We ran r2SCAN+U on CoGeF6 in R-3 (at 600 K) and found that its percentage ratio of third-order to harmonic forces under classical thermal sampling is 24, its four-phonon percentage of the total scattering rate of heat-carrying phonons is 22 and its percentage contribution of tunneling to thermal conductivity is 16. When MgMnN2 in R-3m (at 600 K) is calculated with r²SCAN, the percentage ratio of third-order to harmonic forces under classical thermal sampling is 17, the four-phonon percentage of the total scattering rate of heat-carrying phonons is 9 and the percentage contribution of tunneling to thermal conductivity is 3. We ran r2SCAN+rVV10 on Ca2BiF (calcium bismuth fluoride) in P2_1/c (at 300 K) and found that its percentage ratio of third-order to harmonic forces under classical thermal sampling is 20, its four-phonon percentage of the total scattering rate of heat-carrying phonons is 13 and its percentage contribution of tunneling to thermal conductivity is 11. When HfV2F8 (hafnium vanadium fluoride) in C2/m (at 600 K) is calculated with r2SCAN+U, the percentage ratio of third-order to harmonic forces under classical thermal sampling is 29, the four-phonon percentage of the total scattering rate of heat-carrying phonons is 22 and the percentage contribution of tunneling to thermal conductivity is 22.